Formula & Space group & Theory & D(E$_F$) with spin-orbit interaction [per eV per atom] \\
\hline
ScAuSi & Pnma & DFT (r2SCAN) & 0.18 \\
Sc$_2$PtIn$_8$ & P4/mmm & DFT (r2SCAN) & 0.39 \\